Calculated properties

Q: What does r²SCAN give for a neutral vacant O site in strontium calcium oxide Sr$_{5}$CaO$_{6}$ in C2/m (Wyckoff position 8j (0.24, 0.34, 0.75), O-rich limit)?
A: The formation energy before relaxation is 7.07 eV and the change in net magnetic moment is 0.0 μ_B.

Task: estimate the r²SCAN result for intermetallic Hf$_{3}$Pd in Cmcm.
Answer: occupation n_5d per Hf atom 3.0, normalized first moment of the occupied Hf 5d projected density of states about E$_{F}$ -1.74 eV, occupation n_4d per Pd atom 9.1 and normalized first moment of the occupied Pd 4d projected density of states about E$_{F}$ -4.28 eV